First-principles data

With rev-vdW-DF2, we obtain for AlAsS4 [I-4] a unit cell volume (Z = 2) of 280.6 Å³.
Calculations on InNTi3 [Pm-3m] with r²SCAN yield a volume of the unit cell of 73.08 Å³ and a number of atoms in the cell of 5.
With PBE, we obtain for Au5Cs2Ni2Rb [Amm2] a cell volume V (Z = 2) of 542.0 Å³ and a volume per atom of 27.10 Å³.
With r²SCAN+D4, we obtain for BrCl2Si [C2/m] a volume of the unit cell (Z = 4) of 496.0 Å³ and a volume per atom of 31.00 Å³.